First-principles data

Formula	Symmetry	Case	Theory	Result
AgAl5Se8	P-42m	(001) surface, ending in half a plane of Ag over 2 Se, from the bulk band edges	hybrid DFT (HSE06)	surface EA 3.4 eV
Y3Sc2Al3O12	Ia-3d	-	DFT (r2SCAN)	O quadrupolar coupling constant CQ (absolute value) 1.43 MHz; frequency of the uppermost O NQR line 0.402 MHz
La₂Pt₄AuSi₃	P-4m2	-	DFT (r2SCAN)	volume 19 A^3/atom
Co₂ZnGe₂	P-3m1	-	DFT (r2SCAN)	volume 13 A^3/atom
Ge3F8	P21/c	interstitial H, in the growth that favours it most	r2SCAN+rVV10 with HSE06 band edges	formation energy with the Fermi level at midgap 1.39 eV
Ca₂MnRuO₆	P2₁/m	-	r2SCAN+U	formation enthalpy -2.4 eV per atom
(001)-oriented Hf₂Ta₆MoSn₃ surface	Cccm	-	DFT (r2SCAN)	surface energy σ 1.9 J/m^2
C₃₂H₂₆F₁₀N₂O₄	P-1	-	hybrid DFT (HSE06)	calculated band gap Eg 4.1 eV
TaNi₄	I4/m	-	MACE-MPA-0 (machine-learned potential)	Hill-averaged shear modulus GH 78.35 GPa; VRH Young's modulus 207.7 GPa; elastic tensor component C11 280.0 GPa; elastic tensor component C12 146.6 GPa; elastic tensor component C13 170.2 GPa; elastic tensor component C33 253.3 GPa
CsRb₂ReO₄	I-4	-	OFR2	hole conductivity effective mass (directional harmonic mean) 3.527 m₀
RuIr₅Ga₄	P4/mmm	-	DFT (r2SCAN)	electronic density of states N(EF) with SO coupling 0.47 per eV per atom
TiNb₂Ge	Cmcm	-	DFT (r2SCAN)	bare intraband plasma frequency ħω_p 3.76 eV; minimum unscreened ħω_p over polarizations 2.74 eV; lowest plasmon frequency 19.47 eV; LSPR quality factor −ε′/ε″ (λ = 633 nm) 0.17; solar absorptance of an opaque sample 38 %; luminous transmittance T_lum for a 10 nm thin film 22 %
Li₅V₁₂O₃₀	C2/m	double counting: following, kelvin: 600	r2SCAN+DMFT at 600 K, paramagnetic	DMFT gap in the paramagnetic phase 0.0 eV
CaNi₂Si₃	Cmcm	-	DFT (r2SCAN)	formation enthalpy -0.5 eV per atom
CuPSe₄	C2/c	-	hybrid DFT (HSE06)	calculated band gap Eg 1.3 eV
MgSbF₅	P2₁/c	-	DFT (r2SCAN)	F_vib(50 K) 49 meV per atom; F_vib(100 K) 47 meV per atom; F_vib(200 K) 34 meV per atom; F_vib(298 K) 12 meV per atom; F_vib(600 K) -94 meV per atom; F_vib(1000 K) -292 meV per atom